| Crystal | Space group | Method | Remark | Result |
|---|---|---|---|---|
| Mn2Al | I4/mcm | mBEEF | not the ground state; doubtful | density of states within about 0.2 eV of the Fermi level 1.143 states/eV per atom |
| P-6m2 WN(10-10) on Cc Cu2SiS3(010) | - | r2SCAN+rVV10 | this method failed a lab check: work of separation | work of separation 0.461 J/m² |